Computed values

Compound	Space group	Functional	Result
Hf2VTe6	C2/m	HSE06+D3(BJ)	volume of the conventional unit cell (18 atoms) 496.3 Å³
Pb2ZrSnO6	Amm2	r2SCAN meta-GGA	volume of the conventional unit cell 285.3 Å³; number of atoms in the cell 20
CrFeTe2	P-3m1	DFT (PBEsol)	volume of the conventional unit cell (4 atoms) 73.87 Å³
ZrTiAs	I4/mmm	r2SCAN meta-GGA	volume of the conventional unit cell 212.3 Å³; number of formula units Z 4